Task: estimate the r2SCAN result for ZrInAuS3 (space group Cmcm, orthorhombic).
Answer: electron effective mass 0.29 m_0

Q: What does r²SCAN+rVV10 give for Rb3Y2PuSe6 (space group C2/m)?
A: The electron effective mass is 16.00 m_0.

Task: estimate the r²SCAN+rVV10 result for C13H11F6N4P (space group P21/m, monoclinic).
Answer: electron effective mass 21.00 m_0

Task: estimate the PBEsol result for KPH (space group P1, triclinic) (-1.5% strain applied along the [100] axis).
Answer: electron effective mass 0.48 m_0

Task: estimate the r2SCAN result for MnY4OSe6 (space group P63mc, hexagonal).
Answer: electron effective mass 3.60 m_0

Task: estimate the r²SCAN+rVV10 result for C14H10FNO2 (space group P21).
Answer: electron effective mass 5.10 m_0

Task: estimate the r2SCAN result for ZnSbF5 (space group P21/c, monoclinic).
Answer: electron effective mass 0.84 m_0

Q: What does r²SCAN+rVV10 give for Cs3Sc2PuTe6 (space group C2/m)?
A: The electron effective mass is 12.00 m_0.

Q: What does r²SCAN, without spin-orbit coupling, over all directions give for TaCu3Te2Se2 (space group Cmm2, orthorhombic)?
A: The electron effective mass is 1.05 m_0.

Task: estimate the r2SCAN result for Na2TiOS2 (space group P21/c).
Answer: electron effective mass 7.10 m_0

Task: estimate the HSE12s result for CuYSe2 (space group C2/m, monoclinic) (remark: doubtful).
Answer: electron effective mass 0.77 m_0

Q: What does TASK give for Cd2Mg4S2Te3Se (space group Cm)?
A: The electron effective mass is 0.24 m_0.

Task: estimate the r2SCAN result for AgNaSe (space group P4/nmm, tetragonal).
Answer: electron effective mass 0.13 m_0

Task: estimate the r²SCAN+rVV10 result for C8H10N8O2 (space group P21/c, monoclinic).
Answer: electron effective mass 6.60 m_0

Q: What does PBEsol give for Al2Ga4P3As3 (space group Pm, monoclinic) (+1.2% strain applied along the [100] axis) (remark: doubtful)?
A: The electron effective mass is 0.19 m_0.

Q: What does r2SCAN give for AlIn3SbP3 (space group Pm, monoclinic)?
A: The electron effective mass is 0.12 m_0.

Q: What does r²SCAN+D3(BJ) give for CBr3F (space group Pnma) (at 4.5 GPa) (remark: doubtful)?
A: The electron effective mass is 2.83 m_0.

Q: What does r2SCAN give for RhSrAtO6 (space group P312, trigonal)?
A: The electron effective mass is 2.30 m_0.

Task: estimate the r2SCAN result for LiSr3As2H (space group Pnma).
Answer: electron effective mass 0.99 m_0

Task: estimate the r2SCAN result for NpCu2Ag2S4 (space group C2/m, monoclinic).
Answer: electron effective mass 3.80 m_0

Task: estimate the r2SCAN result for rock-salt CaO (space group Fm-3m) (-1.2% biaxial strain in the (110) plane) (remark: doubtful).
Answer: electron effective mass 0.56 m_0
As measured, unstrained CaO (phase not stated) has an electron mass of 0.5 m_e (700 K, Hall mobility).

Task: estimate the rev-vdW-DF2 result for perfluoromethane (space group Cmc21, orthorhombic) (pressure: 2 GPa).
Answer: electron effective mass 0.67 m_0

Task: estimate the r²SCAN+D3(BJ)-ATM result for CsHTe (space group P21/m).
Answer: electron effective mass 0.68 m_0

Q: What does r²SCAN+rVV10 give for rubidium astatide (space group Fm-3m, cubic)?
A: The electron effective mass is 0.29 m_0.

Q: What does r²SCAN+rVV10 give for C6H14O5 (space group C2, monoclinic)?
A: The electron effective mass is 2.56 m_0.

Task: estimate the r2SCAN result for LaK5O4 (space group Immm, orthorhombic).
Answer: electron effective mass 0.54 m_0

Task: estimate the r2SCAN result for WSrON2 (space group Pca21, orthorhombic).
Answer: electron effective mass 0.82 m_0

Task: estimate the r²SCAN+rVV10 result for YbRe2O8 (space group P-3m1).
Answer: electron effective mass 1.30 m_0

Task: estimate the r²SCAN+rVV10 result for LiNbBr6 (space group R-3).
Answer: electron effective mass 1.60 m_0

Q: What does r2SCAN give for MgMoO4·H2O (space group P-1, triclinic)?
A: The electron effective mass is 5.90 m_0.

Task: estimate the r²SCAN+D3(BJ) result for C6H14N2Te10 (space group P-1, triclinic).
Answer: electron effective mass 0.51 m_0

Task: estimate the r²SCAN+U result for SrCoCmO4 (space group I4mm, tetragonal).
Answer: electron effective mass 0.81 m_0